[HSE06 hybrid DFT] HfZrO₄ (hafnium zirconium oxide) in Pmn2₁, -3% uniaxial strain along [100]: calculated smallest direct gap = 4.289 eV
[evGW0@PBEsol] CB4Cl6O in R3m, at 0.5 GPa: calculated smallest direct gap = 7.181 eV
[HSE06 hybrid DFT] Ga2Al2BAs5 in R3m, +1.5% biaxial strain in the (10-10) plane, other dimensions held: calculated smallest direct gap = 0.726 eV, energy relative to the unstrained cell = 5.809 meV/atom, mean in-plane stress, positive in tension = 2.845 GPa
[HSE06 hybrid DFT] K2CdGeSe4 in I-4: calculated smallest direct gap = 2.560 eV, hole mass (harmonic mean over directions) = 0.766 m_e
[DFT-LDA] GeSe₂ in I4̄2d, -1.5% biaxial strain in the (110) plane, other dimensions held (remark: doubtful: it relaxed to a cell whose proportions differ from the given one's by over 8%): calculated smallest direct gap = 1.573 eV; vs expt.: unstrained GeSe2 (P21/c): band gap 2.5 eV (crystalline)
[DSH] C2H3AgClN in P21/m: calculated smallest direct gap = 6.400 eV
[B1WC] MgCuAlTe3 in Cm: calculated smallest direct gap = 1.860 eV
[GW (G0W0@r²SCAN)] AgHgSI in Pmma, +0.8% biaxial strain in the (001) plane: calculated smallest direct gap = 2.423 eV